Simulation summary

According to r2SCAN, Sr₃Ga₄Ge₂ (space group C2/m) has a second-order elastic constant C44 of 43.4 GPa, a second-order elastic constant C55 of 44.3 GPa, a second-order elastic constant C66 of 42.6 GPa, a second-order elastic constant C15 of -7.5 GPa, a second-order elastic constant C25 of -7.5 GPa and a second-order elastic constant C35 of -15.2 GPa.

At the r2SCAN+rVV10 level, BaTb₂Te₄ (space group Pnma) shows a second-order elastic constant C11 of 70.6 GPa, a second-order elastic constant C12 of 26.0 GPa, a second-order elastic constant C13 of 28.5 GPa, a second-order elastic constant C22 of 76.0 GPa, a second-order elastic constant C23 of 33.2 GPa and a second-order elastic constant C33 of 77.4 GPa.

According to r2SCAN+rVV10, Ba₆IrAu (space group C2/m) has a second-order elastic constant C46 of -1.1 GPa.

At the r2SCAN+U level, TiV₃O₉ (space group Cc) shows a second-order elastic constant C11 of 67.3 GPa, a second-order elastic constant C12 of 27.9 GPa, a second-order elastic constant C13 of 11.3 GPa, a second-order elastic constant C22 of 93.9 GPa, a second-order elastic constant C23 of 36.9 GPa and a second-order elastic constant C33 of 74.2 GPa.

At the r2SCAN level, Ti₄C₃ (space group R3̄m) shows a second-order elastic constant C11 of 436 GPa, a second-order elastic constant C12 of 91.9 GPa, a second-order elastic constant C13 of 68.1 GPa, a second-order elastic constant C33 of 350 GPa, a second-order elastic constant C44 of 23.5 GPa and a second-order elastic constant C14 of 30.8 GPa.

According to r2SCAN, MgNbAu₂ (space group P4/mmm) has a second-order elastic constant C11 of 171 GPa, a second-order elastic constant C12 of 102 GPa, a second-order elastic constant C13 of 118 GPa, a second-order elastic constant C33 of 160 GPa, a second-order elastic constant C44 of 84.4 GPa and a second-order elastic constant C66 of 48.9 GPa.

At the r2SCAN level, ZrTi₂ (space group Cmcm) shows a second-order elastic constant C11 of 117 GPa, a second-order elastic constant C12 of 84.8 GPa, a second-order elastic constant C13 of 57.3 GPa, a second-order elastic constant C22 of 145 GPa, a second-order elastic constant C23 of 65.1 GPa and a second-order elastic constant C33 of 144 GPa.

At the r2SCAN level, Rb2KScF6 (space group P21/c) shows a second-order elastic constant C46 of 2.4 GPa.

According to r2SCAN, BaGa2Al4 (space group Cmmm) has a second-order elastic constant C44 of 51.9 GPa, a second-order elastic constant C55 of 33.8 GPa and a second-order elastic constant C66 of 48.1 GPa.

At the r2SCAN level, MnSn (space group P6₃/mmc) shows a second-order elastic constant C11 of 84.5 GPa, a second-order elastic constant C12 of 56.6 GPa, a second-order elastic constant C13 of 52.8 GPa, a second-order elastic constant C33 of 102 GPa and a second-order elastic constant C44 of 69.5 GPa.

According to r2SCAN, Zr₃NiPtCuAl₃ (space group P6̄) has a second-order elastic constant C11 of 233 GPa, a second-order elastic constant C12 of 89.2 GPa, a second-order elastic constant C13 of 122 GPa, a second-order elastic constant C33 of 195 GPa and a second-order elastic constant C44 of 100 GPa.

At the r2SCAN level, Sc₂Mg₃Al₃ (space group Pm) shows a second-order elastic constant C44 of 47.7 GPa, a second-order elastic constant C55 of 29.6 GPa, a second-order elastic constant C66 of 20.8 GPa, a second-order elastic constant C15 of 4.7 GPa, a second-order elastic constant C25 of 4.0 GPa and a second-order elastic constant C35 of -12.9 GPa.

According to r2SCAN+U, Sr3FeMoO7 (space group I4mm) has a second-order elastic constant C11 of 255 GPa, a second-order elastic constant C12 of 76.0 GPa, a second-order elastic constant C13 of 82.8 GPa, a second-order elastic constant C33 of 180 GPa, a second-order elastic constant C44 of 55.3 GPa and a second-order elastic constant C66 of 76.6 GPa.

At the r2SCAN level, MgCuAuAl (space group F4̄3m) shows a second-order elastic constant C11 of 129 GPa, a second-order elastic constant C12 of 104 GPa and a second-order elastic constant C44 of 71.1 GPa.

According to r2SCAN, LaRuIrGa₂ (space group I4̄m2) has a second-order elastic constant C11 of 197 GPa, a second-order elastic constant C12 of 98.5 GPa, a second-order elastic constant C13 of 87.0 GPa, a second-order elastic constant C33 of 168 GPa, a second-order elastic constant C44 of 32.9 GPa and a second-order elastic constant C66 of 70.1 GPa.

At the r2SCAN level, Ni3VS4 (space group P-43m) shows a second-order elastic constant C11 of 112 GPa, a second-order elastic constant C12 of 23.9 GPa and a second-order elastic constant C44 of 18.0 GPa.

According to r2SCAN, BaWN₃ (space group C2/m) has a second-order elastic constant C46 of 15.6 GPa.

According to r2SCAN, ZnSnF₄ (space group P1) has a second-order elastic constant C45 of 2.4 GPa, a second-order elastic constant C46 of 2.2 GPa and a second-order elastic constant C56 of -0.4 GPa.

According to r2SCAN, Tm₂Mo₂C₃ (space group C2/m) has a second-order elastic constant C44 of 82.4 GPa, a second-order elastic constant C55 of 80.6 GPa, a second-order elastic constant C66 of 92.4 GPa, a second-order elastic constant C15 of -34.4 GPa, a second-order elastic constant C25 of 1.6 GPa and a second-order elastic constant C35 of 0.1 GPa.

At the r2SCAN level, CaPdCd (space group Pnma) shows a second-order elastic constant C11 of 89.4 GPa, a second-order elastic constant C12 of 47.4 GPa, a second-order elastic constant C13 of 43.7 GPa, a second-order elastic constant C22 of 81.4 GPa, a second-order elastic constant C23 of 64.2 GPa and a second-order elastic constant C33 of 101 GPa.

At the r2SCAN level, InIr₄Se₈ (space group F4̄3m) shows a second-order elastic constant C11 of 93.6 GPa, a second-order elastic constant C12 of 62.5 GPa and a second-order elastic constant C44 of 28.2 GPa.

At the r2SCAN level, Th₂SbN₂ (space group I4/mmm) shows a second-order elastic constant C11 of 157 GPa, a second-order elastic constant C12 of 70.0 GPa, a second-order elastic constant C13 of 40.2 GPa, a second-order elastic constant C33 of 101 GPa, a second-order elastic constant C44 of 20.7 GPa and a second-order elastic constant C66 of 82.0 GPa.

At the r2SCAN+rVV10 level, Y₃Te₂Se₂ (space group C2/m) shows a second-order elastic constant C11 of 88.9 GPa, a second-order elastic constant C12 of 36.5 GPa, a second-order elastic constant C13 of 30.7 GPa, a second-order elastic constant C22 of 103 GPa, a second-order elastic constant C23 of 14.5 GPa and a second-order elastic constant C33 of 100 GPa.

According to r2SCAN, Sr3PdIn3Ge2 (space group P-62m) has a second-order elastic constant C11 of 85.8 GPa, a second-order elastic constant C12 of 27.2 GPa, a second-order elastic constant C13 of 36.3 GPa, a second-order elastic constant C33 of 93.6 GPa and a second-order elastic constant C44 of 45.4 GPa.